DFT results

formula, symmetry, functional, result
antifluorite Rb2O, -, r2SCAN+D3(BJ), volume of the conventional unit cell 302.0 Å³; number of atoms in the cell 12
Mg4CuIn, C2/c, r2SCAN meta-GGA, cell volume 497.3 Å³; number of atoms in the cell 24; volume per atom 20.72 Å³
K2BeSe2, Ibam, r2SCAN+rVV10, unit cell volume 523.4 Å³; number of formula units Z 4; volume per atom 26.17 Å³
cubic NbIr7, Fm-3m, r2SCAN+SOC, unit-cell volume (32 atoms) 464.8 Å³; volume per atom 14.53 Å³
tetragonal ZnMnO2, I-42m, r2SCAN+U, unit-cell volume 401.3 Å³; number of atoms in the cell 32
monoclinic Ba4NS, C2/m, r2SCAN+rVV10, cell volume (Z = 2) 471.1 Å³
trigonal MgZnO2, P3m1, DFT (PBEsol), volume of the unit cell 47.33 Å³; number of formula units Z 1; volume per atom 11.83 Å³
tetragonal W2AlB2, P4_2/nmc, r2SCAN meta-GGA, unit-cell volume (20 atoms) 221.2 Å³
Rb2La5In2Te6, P-3m1, r2SCAN+rVV10, unit-cell volume (Z = 1) 545.1 Å³
monoclinic Sr3CaAg8, C2, PET-OMat-S (machine-learned potential), unit cell volume 617.3 Å³; number of formula units Z 2
HgFe2O4, Fd-3m, r2SCAN+U+rVV10, unit-cell volume 677.0 Å³; number of formula units Z 8
monoclinic Y2In2Se5S, Cm, r2SCAN+D3(BJ), conventional cell volume (20 atoms) 562.5 Å³